Calculations on B2TaZr4 in P2_1/m with DFT-r2SCAN yield a unit cell volume of 475.2 Å³ and a number of formula units Z of 4. Calculations on In3Ga3AlAs7 in R3m with PET-MAD-S 1.6 (machine-learned potential) yield a unit cell volume (hexagonal axes, 42 atoms) of 1060 Å³ and a volume per atom of 25.23 Å³. Calculations on NaN3 in R-3m with DFT-r2SCAN yield a unit cell volume (hexagonal axes, Z = 3) of 172.2 Å³. With DFT-r2SCAN, we obtain for RuTi3 in Immm a unit cell volume (Z = 2) of 125.4 Å³. With DFT-PBE, we obtain for AuInLa in P-62m a unit cell volume (Z = 3) of 232.9 Å³ and a volume per atom of 25.88 Å³. With DFT-PBEsol, we obtain for 2H-SeZn a unit cell volume (4 atoms) of 89.69 Å³. Calculations on HgPb2SeSnTe3 in Pm with DFT-PBEsol yield a unit cell volume of 246.2 Å³ and a number of atoms in the cell of 8. Calculations on AsOYZn in P4/nmm with DFT-r2SCAN yield a unit cell volume of 137.7 Å³, a number of formula units Z of 2 and a volume per atom of 17.21 Å³. Calculations on Pt2Ti in Immm with HSEsol yield a unit cell volume (6 atoms) of 88.69 Å³. Calculations on Bi3InPd4 in Imm2 with PET-MAD-S 1.6 (machine-learned potential) yield a unit cell volume of 352.4 Å³ and a number of atoms in the cell of 16. With DFT-PBEsol, we obtain for Al4As5Ga in I-4m2 a unit cell volume of 456.2 Å³ and a number of formula units Z of 2. With r²SCAN+rVV10, we obtain for wurtzite InSb in P63mc a unit cell volume (4 atoms) of 138.7 Å³.